| Compound | Symmetry | Theory | Result |
|---|---|---|---|
| TlLuSiS<sub>4</sub> | P2<sub>1</sub>2<sub>1</sub>2<sub>1</sub> | r²SCAN | minimum Si–S interatomic distance 2.10 Å; minimum Lu–S interatomic distance 2.72 Å; minimum Tl–S interatomic distance 3.18 Å |
| Ca<sub>2</sub>PbCdCl<sub>8</sub> | P2/m | r2SCAN+rVV10 | minimum Cd–Cl interatomic distance 2.62 Å; minimum Ca–Cl interatomic distance 2.73 Å; minimum Pb–Cl interatomic distance 2.85 Å |
| Sc<sub>3</sub>InS | Pnma | r²SCAN | minimum Sc–S interatomic distance 2.50 Å; minimum Sc–In interatomic distance 3.03 Å |
| Sc5GeO5 | C2/m | r²SCAN | minimum Sc–O interatomic distance 1.94 Å; minimum Sc–Ge interatomic distance 2.39 Å |
| Ag<sub>2</sub>HgSnSe<sub>2</sub>S<sub>2</sub> | C2 | r2SCAN+rVV10 | minimum Sn–S interatomic distance 2.42 Å; minimum Ag–S interatomic distance 2.48 Å; minimum Sn–Se interatomic distance 2.56 Å; minimum Hg–S interatomic distance 2.63 Å |
| Ti<sub>2</sub>Cu<sub>3</sub> | P4/nmm | r²SCAN | shortest Cu–Cu distance 2.53 Å; minimum Ti–Cu interatomic distance 2.60 Å |
| ZrAgZn<sub>10</sub> | Pmmm | r²SCAN | shortest Zn–Zn distance 2.41 Å; minimum Ag–Zn interatomic distance 2.81 Å; minimum Zr–Zn interatomic distance 2.99 Å |
| TlMnPdCl6 | P1 | r2SCAN+U+rVV10 | minimum Mn–Cl interatomic distance 2.23 Å; minimum Pd–Cl interatomic distance 2.28 Å; minimum Tl–Cl interatomic distance 3.08 Å |
| ZnIn2SeS3 | P1 | r2SCAN+rVV10 | minimum Zn–S interatomic distance 2.34 Å; minimum Zn–Se interatomic distance 2.46 Å; minimum In–S interatomic distance 2.47 Å |
| SrCaAl<sub>2</sub>Si<sub>2</sub>N<sub>6</sub> | P1 | r²SCAN | minimum Si–N interatomic distance 1.71 Å; minimum Al–N interatomic distance 1.84 Å; minimum Ca–N interatomic distance 2.43 Å; minimum Sr–N interatomic distance 2.60 Å |
| LaUCl6 | P-6 | r2SCAN+U | minimum U–Cl interatomic distance 2.94 Å; minimum La–Cl interatomic distance 2.95 Å |
| Na4PdU3N8 | C2/m | r²SCAN | minimum U–N interatomic distance 2.09 Å; minimum Pd–N interatomic distance 2.18 Å; minimum Na–N interatomic distance 2.37 Å |
| In<sub>3</sub>AsTeSe<sub>2</sub> | Cm | r2SCAN+rVV10 | minimum In–Se interatomic distance 2.53 Å; minimum In–As interatomic distance 2.61 Å; minimum In–Te interatomic distance 2.80 Å |
| C24H28N4O14 | P1 | r2SCAN+rVV10 | minimum H–O interatomic distance 0.97 Å; minimum H–N interatomic distance 1.02 Å; minimum C–H interatomic distance 1.08 Å; minimum C–O interatomic distance 1.22 Å; minimum C–N interatomic distance 1.32 Å; shortest C–C distance 1.35 Å |
| Ta<sub>7</sub>Co<sub>6</sub> | R-3m | r²SCAN | shortest Co–Co distance 2.41 Å; minimum Ta–Co interatomic distance 2.51 Å; shortest Ta–Ta distance 2.60 Å |
| Na4O(CO3) | P1 | r²SCAN | minimum C–O interatomic distance 1.29 Å; minimum Na–O interatomic distance 2.18 Å |
| TlBiCu<sub>2</sub>Cl<sub>6</sub> | R-3 | r2SCAN+rVV10 | minimum Cu–Cl interatomic distance 2.21 Å; minimum Bi–Cl interatomic distance 2.73 Å; minimum Tl–Cl interatomic distance 3.12 Å |
| CoRh4CuGa2 | P4/mmm | r²SCAN | minimum Co–Rh interatomic distance 2.57 Å; minimum Rh–Ga interatomic distance 2.57 Å; minimum Rh–Cu interatomic distance 2.58 Å |
| Ag3Au3In | P63/m | r²SCAN | minimum Ag–Au interatomic distance 2.89 Å; minimum Au–In interatomic distance 2.90 Å |
| Mo<sub>2</sub>Mn<sub>4</sub>Al<sub>3</sub>C<sub>3</sub> | C2/c | r²SCAN | minimum Mn–C interatomic distance 2.00 Å; minimum Mo–C interatomic distance 2.07 Å; minimum Mn–Al interatomic distance 2.64 Å |
| C<sub>16</sub>H<sub>17</sub>AlBrNS | P-1 | r2SCAN+rVV10 | minimum H–C interatomic distance 1.08 Å; minimum N–C interatomic distance 1.32 Å; shortest C–C distance 1.38 Å; minimum C–S interatomic distance 1.73 Å; minimum C–Br interatomic distance 1.89 Å; minimum Al–C interatomic distance 1.99 Å |
| Nb<sub>5</sub>Fe | P4/mmm | r²SCAN | minimum Nb–Fe interatomic distance 2.74 Å; shortest Nb–Nb distance 2.83 Å |
| V5RuSi2 | P-4m2 | r²SCAN | shortest V–V distance 2.31 Å; minimum V–Ru interatomic distance 2.35 Å; minimum V–Si interatomic distance 2.59 Å |
| VW6Mo | Cmmm | r²SCAN | shortest W–W distance 2.70 Å; minimum V–W interatomic distance 2.71 Å; minimum W–Mo interatomic distance 2.72 Å |
| Sr<sub>3</sub>Sn<sub>5</sub> | Cmcm | r²SCAN | shortest Sn–Sn distance 3.00 Å; minimum Sr–Sn interatomic distance 3.34 Å |
| V<sub>2</sub>FeB<sub>2</sub> | Immm | r²SCAN | shortest B–B distance 1.73 Å; minimum Fe–B interatomic distance 2.08 Å; minimum V–B interatomic distance 2.25 Å |
| C<sub>18</sub>H<sub>17</sub>ClN<sub>2</sub>O<sub>2</sub> | P-1 | r2SCAN+rVV10 | minimum C–H interatomic distance 1.08 Å; minimum C–O interatomic distance 1.21 Å; minimum C–N interatomic distance 1.29 Å; shortest C–C distance 1.34 Å; minimum C–Cl interatomic distance 1.74 Å |
| Ce<sub>3</sub>As<sub>2</sub>N<sub>2</sub> | C2/m | r²SCAN | minimum Ce–N interatomic distance 2.26 Å; minimum Ce–As interatomic distance 2.90 Å |
| Sc6Pt5Zn | Immm | r²SCAN | minimum Sc–Pt interatomic distance 2.76 Å; minimum Sc–Zn interatomic distance 2.87 Å |
| C12H28O4P2Se4 | P-1 | r2SCAN+rVV10 | minimum C–H interatomic distance 1.09 Å; minimum C–O interatomic distance 1.47 Å; minimum P–O interatomic distance 1.57 Å; minimum P–Se interatomic distance 2.08 Å |
| KNiAsCl<sub>6</sub> | P312 | r2SCAN+U+rVV10 | minimum Ni–Cl interatomic distance 2.41 Å; minimum As–Cl interatomic distance 2.50 Å; minimum K–Cl interatomic distance 3.07 Å |
| Pa<sub>2</sub>H<sub>4</sub>Te<sub>3</sub> | C2/m | r²SCAN | minimum Pa–H interatomic distance 2.14 Å; shortest H–H distance 2.18 Å; minimum H–Te interatomic distance 2.76 Å |